Task: estimate the r2SCAN + SOC result for NbAgS3 in Cmcm (remark: The undoped crystal's own electrons and holes change the coefficient by 10 μV/K or more up to 10¹⁹ per cm³ at 300 K, up to 10²⁰ at 600 K and up to 10²⁰ at 900 K, and the second set's often at heavier doping and lower temperature too. Those values hang on the overlap, and on giving electrons and holes the same relaxation time. r2SCAN can close a real gap. HSE06 gives these bands a gap of 0.29 eV).
Answer: undoped conductivity over relaxation time (c, 300 K) 6.3 ×10¹⁸ per Ω m s, undoped conductivity over relaxation time (c, 600 K) 9.8 ×10¹⁸ per Ω m s and undoped conductivity over relaxation time (c, 900 K) 14 ×10¹⁸ per Ω m s

Task: estimate the MACE-MPA-0 (machine-learned potential) result for Rb6OTe2 in Fm-3m.
Answer: lowest optical phonon at the zone centre (negative if imaginary) -28.49 cm⁻¹

Q: What does r²SCAN give for In11Ni6La5 in Cmmm?
A: The energy of formation is -0.52 eV/atom.

Task: estimate the r²SCAN result for GaZr2P in Cmcm.
Answer: states at the Fermi level 0.39 per eV per atom

Q: What does r²SCAN give for Be2B4C5 in I-4m2?
A: The density is 2.73 g/cm³, the energy above competing phases is 534 meV/atom, the cohesive energy is 6.01 eV/atom and the states at Fermi level is 0.27 per eV per atom.

Q: What does r²SCAN give for Se2S in P1 (remark: signs depend on the cell's orientation)?
A: The second-harmonic coefficient (d22) is 20.6 pm/V, the second-harmonic coefficient (d11) is 6.51 pm/V, the second-harmonic coefficient (d33) is 3.47 pm/V, the second-harmonic coefficient (d16) is 3.00 pm/V, the second-harmonic coefficient (d32) is 2.53 pm/V and the second-harmonic coefficient (d14) is -1.87 pm/V.

Q: What does r²SCAN give for Cu2RhMg2 in R-3m?
A: The shear modulus is 34.8 GPa, the Young's modulus is 93.8 GPa, the Poisson ratio is 0.35, the density is 6.49 g/cm³, the hydrostatic bulk modulus is 102 GPa and the universal anisotropy index is 6.1.

Task: estimate the r²SCAN result for La6Ge2VS14 in P3.
Answer: volume 23.7 Å³/atom

Q: What does r²SCAN give for Zr4YN4 in I4/m?
A: The unscreened plasma energy of free electrons is 4.14 eV, the least unscreened plasma energy over polarisations is 3.73 eV, the lowest plasmon is 14.48 eV, the plasmonic quality −ε1/ε2 at 633 nm is 0.45, the sunlight absorbed by an opaque piece is 37 % and the daylight through a 10 nm film is 29 %.

Task: estimate the r2SCAN+rVV10 result for Cu2AuF8 in P-1 (at 300 K).
Answer: median free path (heat carriers) 14 nm, median speed (heat carriers) 1.9 km/s and median lifetime (heat carriers) 7.2 ps

Q: What does r²SCAN give for Pb2CaTe3 in Immm (+1% uniaxial strain along [010])?
A: The volume is 34.6 Å³/atom.

Q: What does r²SCAN give for Sc2CrTeO8 in Cmmm (at 300 K)?
A: The frequency below which heat is carried (50%) is 99 cm-1 and the frequency below which heat is carried (90%) is 257 cm-1.

Task: estimate the r²SCAN result for ordered Hf0.5Ti2.5N2 in P-1.
Answer: lattice constant a 3.057 Å, lattice constant b 6.127 Å and lattice constant c 6.685 Å

Q: What does r2SCAN + SOC give for CB electrons in Zn2AsO5H in P-1?
A: The Seebeck coefficient at 600 K (doping 1e+18 per cm³) is -453 μV/K, the Seebeck coefficient at 600 K (doping 1e+19 per cm³) is -259 μV/K and the Seebeck coefficient at 600 K (doping 1e+20 per cm³) is -97 μV/K.

Task: estimate the DD-RSH-CAM result for O vacancy in Bi2WO4(TeO3)2 in C2/c (site 8f at 0.0 0.1 0.9).
Answer: transition level above valence band (+2/0) 2.57 eV, transition level below conduction band (+2/0) 2.02 eV, transition level above valence band (0/-2) 4.35 eV and transition level below conduction band (0/-2) 0.23 eV

Q: What does r2SCAN+rVV10 give for La8SbAs3Te4 in R-3m?
A: The interband ε2 (0.5 eV) is 12, the interband ε2 (0.75 eV) is 6.3, the interband ε2 (1 eV) is 2.8, the interband ε2 (1.25 eV) is 1.3, the interband ε2 (1.5 eV) is 0.91 and the interband ε2 (2 eV) is 2.7.